Calculated properties

At the PET-OMat-S (machine-learned potential) level, tetragonal PdPtAl₂ [P4/mmm] shows a volume of the unit cell of 58.63 Å³ and a number of formula units Z of 1.

At the LDA level, tetragonal FeCu₂Br₄ [I4̄2m] shows a volume of the unit cell of 309.2 Å³, a number of atoms in the cell of 14 and a volume per atom of 22.09 Å³.

According to r2SCAN, CeZrPd2Sb2 [P-3m1] (remark: not the ground state; doubtful) has a volume of the unit cell (6 atoms) of 132.4 Å³ and a volume per atom of 22.07 Å³.

At the rSCAN level, tetragonal CuRu₂Hf [P4/mmm] shows a volume of the unit cell of 58.11 Å³ and a number of formula units Z of 1.

At the SevenNet-l3i5 (machine-learned potential) level, trigonal Y₂CaTe₃ [P3̄m1] shows a volume of the unit cell of 183.3 Å³ and a number of atoms in the cell of 6.

At the r2SCANh level, MgSnO3 [R32] shows a volume of the unit cell (hexagonal axes, 30 atoms) of 333.9 Å³ and a volume per atom of 11.13 Å³.

At the PET-OMAD-S (machine-learned potential) level, orthorhombic KLaSrSSe₂ [Cmcm] shows a volume of the unit cell of 1445 Å³ and a number of formula units Z of 4.

At the HSE06 level, trigonal SnLaSbO₆ [P3̄1m] shows a volume of the unit cell (Z = 2) of 260.2 Å³.

At the r2SCAN level, tetragonal SnGa₄Rh₅ [P4/mmm] shows a volume of the unit cell (10 atoms) of 142.3 Å³.

At the PBE level, monoclinic NbTaNa₂O₆ [C2] shows a volume of the unit cell (20 atoms) of 279.7 Å³ and a volume per atom of 13.99 Å³.

At the r2SCAN+rVV10 level, triclinic Zr₂Zn₃Cs₂S₈ [P1̄] shows a volume of the unit cell of 400.1 Å³ and a number of atoms in the cell of 15.

At the PBE level, PdNi2 [P63/mmc] shows a volume of the unit cell (6 atoms) of 76.70 Å³.

At the r2SCAN level, CaSrAu4 [C2/m] shows a volume of the unit cell of 287.9 Å³ and a number of formula units Z of 2.

At the PBEsol level, hexagonal Ti₄SbN₂S [P6̄m2] shows a volume of the unit cell (Z = 1) of 103.5 Å³ and a volume per atom of 12.94 Å³.

At the PBEsol level, tetragonal Ta₂ZrHfO₈ [I4̄] shows a volume of the unit cell (24 atoms) of 258.7 Å³.

At the HSE06 level, rhombohedral OsNaF₆ [R3̄] shows a volume of the unit cell (hexagonal axes, 24 atoms) of 340.7 Å³ and a volume per atom of 14.19 Å³.

At the r2SCAN level, triclinic Sn₄NiCoPd [P1] shows a volume of the unit cell (Z = 1) of 130.2 Å³.

At the r2SCAN+SOC level, tetragonal BiHfMg [P4/nmm] shows a volume of the unit cell (Z = 2) of 143.0 Å³ and a volume per atom of 23.84 Å³.

According to SevenNet-0 (machine-learned potential), tetragonal RuRb₂Cl₅Br [I4mm] has a volume of the unit cell (Z = 2) of 541.3 Å³.

At the GFN1-xTB (tight binding) level, SiGe [I-4m2] (remark: doubtful: it relaxed to a cell whose proportions differ from the given one's by over 8%) shows a volume of the unit cell of 71.58 Å³ and a number of formula units Z of 2.

According to r2SCAN+U, HoCrO3 [Pnma] has a volume of the unit cell (Z = 4) of 216.4 Å³.

According to WC, HfZr2TiS8 [C222] has a volume of the unit cell of 525.5 Å³ and a number of formula units Z of 2.

At the r2SCAN+U level, tetragonal Ca₂MnO₄ (dicalcium manganate) [I4₁/acd] shows a volume of the unit cell (56 atoms) of 645.1 Å³.

At the r2SCAN+rVV10 level, monoclinic YPbCl₅ [P2₁/c] shows a volume of the unit cell (Z = 4) of 756.8 Å³.

According to PBEsol, orthorhombic PbGa₃Zn₆Sr₃Ge₂ [Fmm2] has a volume of the unit cell of 1234 Å³, a number of atoms in the cell of 60 and a volume per atom of 20.57 Å³.

At the revTPSS level, alpha-molybdenum(VI) oxide [Pnma] (remark: it relaxed far from the starting structure) shows a volume of the unit cell of 257.4 Å³, a number of formula units Z of 4 and a volume per atom of 16.09 Å³.

At the PBEsol level, rhombohedral Hf₂InC (hafnium indium carbide) [R3m] shows a volume of the unit cell (hexagonal axes) of 206.8 Å³ and a number of formula units Z of 3.

According to r2SCAN, tetragonal Ru₂HfAs₂ [I4/mmm] has a volume of the unit cell of 163.1 Å³, a number of atoms in the cell of 10 and a volume per atom of 16.31 Å³.

At the SevenNet-0 (machine-learned potential) level, orthorhombic NiPdCoFe [Pmmm] shows a volume of the unit cell (Z = 1) of 49.10 Å³.

At the EAM (force field) level, orthorhombic AuTa₃ [Cmmm] (remark: doubtful: it relaxed to a cell whose proportions differ from the given one's by over 8%) shows a volume of the unit cell of 145.9 Å³ and a number of formula units Z of 2.

At the MS0 level, tetragonal La₂Mg₃Ba [P4/mmm] shows a volume of the unit cell (Z = 1) of 203.9 Å³.

According to r2SCAN, triclinic YScO₄ [P1̄] has a volume of the unit cell (Z = 2) of 140.6 Å³.